crystal & space group & method & result \\
\hline
lithium nitrate & R3̄c, no. 167 & rev-vdW-DF2 & volume of the unit cell (hexagonal axes) 287.4 Å³; number of formula units Z 6; volume per atom 9.580 Å³ \\
Na$_3$NiHfV$_3$O$_{12}$ & #206 & r2SCAN & volume of the unit cell (Z = 8) 1949 Å³ \\